Computed values

compound & symmetry & theory & result \\
\hline
chalcopyrite copper indium disulfide & - & r2SCAN & unit cell volume (Z = 4) 339.2 Å³ \\
Ni2PdS4 & Cmmm & r2SCAN & unit cell volume 218.6 Å³; number of atoms in the cell 14; volume per atom 15.62 Å³ \\
monoclinic Zr$_{2}$TiWSi$_{4}$ & Pm & PET-OMat-S (machine-learned potential) & unit cell volume 128.5 Å³; number of formula units Z 1 \\
β-brass (CuZn) & Pm$\bar{3}$m & r2SCAN+D4 & unit cell volume (2 atoms) 24.54 Å³; volume per atom 12.27 Å³ \\
orthorhombic BaAu & Pnma & PBEsol & unit cell volume (Z = 4) 255.3 Å³ \\
orthorhombic Mo$_{2}$OsB$_{2}$ & Pnnm & r2SCAN+rVV10 & unit cell volume 220.6 Å³; number of atoms in the cell 20 \\
rhombohedral GaGeTe (gallium germanium telluride) & R$\bar{3}$m & PBEsol & unit cell volume (hexagonal axes) 497.7 Å³; number of atoms in the cell 18; volume per atom 27.65 Å³ \\
monoclinic Cs$_{2}$SrMgBi$_{2}$ & P2$_{1}$/m & r2SCAN+rVV10 & unit cell volume 481.1 Å³; number of formula units Z 2; volume per atom 40.09 Å³ \\
monoclinic Ag$_{2}$UO$_{2}$(SeO$_{3}$)$_{2}$ & P2$_{1}$/c & r2SCAN & unit cell volume (Z = 4) 818.0 Å³; volume per atom 15.73 Å³ \\
orthorhombic Hf$_{3}$ZnO & Cmcm & r2SCAN & unit cell volume (20 atoms) 323.4 Å³ \\
hexagonal Tc$_{4}$Os$_{3}$Al & P$\bar{6}$m2 & r2SCAN & unit cell volume 112.8 Å³; number of formula units Z 1 \\
monoclinic InGa$_{2}$AlS$_{6}$ & C2/c & PBEsol & unit cell volume 803.1 Å³; number of formula units Z 4; volume per atom 20.08 Å³ \\
rhombohedral CoF$_{3}$ (cobaltic fluoride) & R$\bar{3}$c & r2SCAN & unit cell volume (hexagonal axes, 24 atoms) 288.7 Å³ \\
Ho3CdNiS7 & P63 & PBE & unit cell volume 498.5 Å³; number of atoms in the cell 24 \\
cubic Co$_{11}$Pb$_{5}$ & Pm$\bar{3}$m & SevenNet-0 (machine-learned potential) & unit cell volume (Z = 1) 236.5 Å³ \\
NaCl-type silver monoiodide & - & GFN1-xTB (tight binding) & unit cell volume (Z = 4) 231.4 Å³ \\